- Zr4CN3 (space group Pm-3m, cubic): DFT (PBE) unit-cell volume 98.74 Å³, number of atoms in the cell 8, volume per atom 12.34 Å³
- LiZn13 (space group Fm-3c): SevenNet-l3i5 (machine-learned potential) unit-cell volume 1828 Å³, number of formula units Z 8, volume per atom 16.32 Å³
- BaCa5Ag2 (space group Immm): r2SCAN meta-GGA unit-cell volume (16 atoms) 602.4 Å³
- LaI2Br (space group Cmcm, orthorhombic): HSE06+D3 unit-cell volume 558.6 Å³, number of atoms in the cell 16
- Au2Be (space group I4/mmm, tetragonal): PET-OMAD-S (machine-learned potential) unit-cell volume 83.73 Å³, number of atoms in the cell 6
- Pt2Pd2GeSi (space group P-6m2, hexagonal): DFT (PBEsol) unit-cell volume 86.56 Å³, number of atoms in the cell 6, volume per atom 14.43 Å³
- TlSe-type In0.5Ga0.5Se: r2SCAN+D3(BJ) unit-cell volume (16 atoms) 404.8 Å³
- MgSnSe3 (space group R-3): DFT-LDA unit-cell volume (hexagonal axes, 30 atoms) 727.4 Å³